Calculated properties

r2SCAN meta-GGA run on Pd-Sn-Bi compound Pd2SnBi (Pbcm) finished: field gradient Vzz (Sn) = 5.56 ×10²¹ V/m², field gradient's asymmetry (Sn) = 0.55, field gradient Vzz (Bi) = -7.16 ×10²¹ V/m², field gradient's asymmetry (Bi) = 0.84, quadrupole coupling size (Bi) = 73.1 MHz, highest NQR line (Bi) = 11.5 MHz
r2SCAN meta-GGA run on Li2Th(AsO4)2 (P21/c) finished: field gradient Vzz (Th) = 22.3 ×10²¹ V/m², field gradient's asymmetry (Th) = 0.43, quadrupole coupling size (Th) = 1674 MHz, highest NQR line (Th) = 486 MHz
r2SCAN+rVV10 run on rubidium platinum telluride (Rb2PtTe2) (Immm) finished: field gradient Vzz (Rb) = 3.32 ×10²¹ V/m², field gradient's asymmetry (Rb) = 0.68, quadrupole coupling size (Rb) = 10.7 MHz, highest NQR line (Rb) = 5.75 MHz, field gradient Vzz (Te) = -33.4 ×10²¹ V/m², field gradient's asymmetry (Te) = 0.30
r2SCAN meta-GGA run on Ta-Cr-In compound Ta3Cr8In (P3m1) finished: field gradient Vzz (In) = 1.20 ×10²¹ V/m², field gradient's asymmetry (In) = 0.00, quadrupole coupling size (In) = 22.3 MHz, highest NQR line (In) = 3.72 MHz